Within optB86b-vdW, TeS2 (#166) is found to have a volume of the unit cell (hexagonal axes) of 224.1 Å³, a number of atoms in the cell of 9 and a volume per atom of 24.90 Å³.

SnRhMnMg (#119) was studied in r2SCAN, where its conventional cell volume equals 132.8 Å³ and its number of atoms in the cell equals 8.